Simulation summary

trigonal SnIn₃Cu₈ in No. 156, neutral In vacancy defect (next to 12 Cu, 1 In and 3 Sn), 36 atoms/cell by r2SCAN+D3(BJ)-ATM → density of states within about 0.4 eV of the Fermi level 0.265 states/eV per atom
Sr8AgGa2 in C2/m by r2SCAN → elastic constant (C46) 2.0 GPa
trigonal AlN (aluminium nitride) in No. 156, nonmagnetic calculation by r2SCAN → density 3.30 g/cm³, cohesive energy 5.76 eV/atom [lab value: AlN (P63mc): density = 3.24 g/cm³, cohesive energy = 267 kcal/mol]
monoclinic ThMgRb₂Se₄ in No. 10 by DD-PBE0 → computed band gap 3.1 eV